According to DFT-PBEsol, inverse perovskite LiSrH3 (space group Pm-3m) has a volume of the unit cell (Z = 1) of 52.85 Å³. At the AM05 level, MgV2O6 (space group C2/m) (remark: doubtful: this method may have relaxed the cell to another structure than the given one) shows a volume of the unit cell of 243.0 Å³ and a number of formula units Z of 2. At the DFT-PBE level, potassium platinum chloride (K₂PtCl₄) (space group No. 123) shows a volume of the unit cell (Z = 1) of 217.0 Å³. At the DFT (LDA) level, CsNaMg₂SbAs (space group No. 44) shows a volume of the unit cell of 714.8 Å³ and a number of atoms in the cell of 24. At the r2SCANh level, yttrium magnesium indium chloride (YMgInCl₆) (space group No. 149) shows a volume of the unit cell (9 atoms) of 273.5 Å³. At the DFT-PBEsol level, B2 RuAl shows a volume of the unit cell of 26.36 Å³ and a number of atoms in the cell of 2. At the r2SCAN+rVV10 level, BaHgCd2ZnTe5 (space group P212121) shows a volume of the unit cell (40 atoms) of 1349 Å³ and a volume per atom of 33.72 Å³. According to DFT (LDA), lutetium gold germanide (LuAuGe) (space group No. 186) has a volume of the unit cell of 113.8 Å³ and a number of formula units Z of 2. At the DFT-PBEsol level, CdHg₃S₃Te (space group No. 160) shows a volume of the unit cell (hexagonal axes) of 656.0 Å³, a number of atoms in the cell of 24 and a volume per atom of 27.33 Å³. At the DFT-HSE06 level, Ag2F (space group P-4m2) shows a volume of the unit cell (3 atoms) of 49.65 Å³. According to r2SCAN+SOC, SrMg₂Y intermetallic (space group No. 123) has a volume of the unit cell (4 atoms) of 127.8 Å³. According to DFT-r2SCAN, scandium carbide (Sc₂C) (space group No. 162) has a volume of the unit cell of 151.2 Å³, a number of atoms in the cell of 9 and a volume per atom of 16.80 Å³. At the DFT-PBEsol level, FeSnF6 (space group R-3) shows a volume of the unit cell (hexagonal axes, Z = 3) of 341.6 Å³ and a volume per atom of 14.23 Å³. At the DFT-r2SCAN level, Ga₂Te₂Se (space group No. 9) shows a volume of the unit cell (20 atoms) of 601.7 Å³. According to DFT-PBE, NiCu₄Al₅ intermetallic (space group No. 8) has a volume of the unit cell of 277.2 Å³, a number of formula units Z of 2 and a volume per atom of 13.86 Å³. At the optB88-vdW level, NbCo2Ti (space group Fm-3m) shows a volume of the unit cell of 221.1 Å³, a number of atoms in the cell of 16 and a volume per atom of 13.82 Å³. At the r2SCAN+rVV10 level, copper beryllium tin telluride (Cu₂BeSnTe₄) (space group No. 7) shows a volume of the unit cell of 425.6 Å³ and a number of formula units Z of 2. At the DFT-PBEsol level, InScCu₄ intermetallic (space group No. 216) shows a volume of the unit cell (Z = 4) of 339.1 Å³ and a volume per atom of 14.13 Å³. At the r2SCAN+rVV10 level, rubidium sodium niobium chloride (RbNaNbCl₆) (space group No. 163) shows a volume of the unit cell of 552.6 Å³, a number of atoms in the cell of 18 and a volume per atom of 30.70 Å³. At the PET-MAD-S 1.6 (machine-learned potential) level, SrCaHfZrO₆ (space group No. 216) shows a volume of the unit cell of 555.7 Å³ and a number of formula units Z of 4. According to SevenNet-l3i5 (machine-learned potential), KMo2AgC2 (space group P-6m2) has a volume of the unit cell of 97.19 Å³ and a number of formula units Z of 1. At the DFT-r2SCAN level, barium silver bismuth sulfide (Ba₂Ag₅BiS₆) (space group No. 12) shows a volume of the unit cell of 663.6 Å³ and a number of atoms in the cell of 28. At the DFT-r2SCAN level, GeS (space group No. 136) shows a volume of the unit cell of 167.0 Å³ and a number of atoms in the cell of 8. At the DFT-r2SCAN level, molybdenum vanadium oxide (MoV₃O₈) (space group No. 8) shows a volume of the unit cell of 274.1 Å³ and a number of atoms in the cell of 24. At the r2SCAN+D4 level, indium gallium telluride (In₃GaTe₄) (space group No. 156) shows a volume of the unit cell of 278.6 Å³ and a number of formula units Z of 1. At the DFT-r2SCAN level, TiRhCoZn (space group F-43m) shows a volume of the unit cell (16 atoms) of 206.6 Å³. At the DFT-PBEsol level, yttrium scandium niobium oxide (YScNb₂O₈) (space group No. 82) shows a volume of the unit cell (Z = 2) of 274.2 Å³. At the DFT-r2SCAN level, magnesium zinc nickel oxide (Mg₂ZnNi₃O₆) (space group No. 10) shows a volume of the unit cell (12 atoms) of 110.3 Å³. At the DFT-HSE06 level, Mg3HgZn4Se8 (space group P3m1) shows a volume of the unit cell of 401.3 Å³, a number of formula units Z of 1 and a volume per atom of 25.08 Å³. According to r2SCAN+rVV10, rubidium mercury gold selenide (RbHgAuSe₂) (space group No. 13) has a volume of the unit cell (10 atoms) of 298.9 Å³. According to DFT-PBEsol, barium calcium ruthenium oxide (Ba₂CaRuO₆) (space group No. 87) (remark: not the ground state) has a volume of the unit cell of 284.5 Å³ and a number of formula units Z of 2. At the DFT-r2SCAN level, lutetium zirconium nitride (Lu₂ZrN₃) (space group No. 164) shows a volume of the unit cell of 76.56 Å³ and a number of atoms in the cell of 6.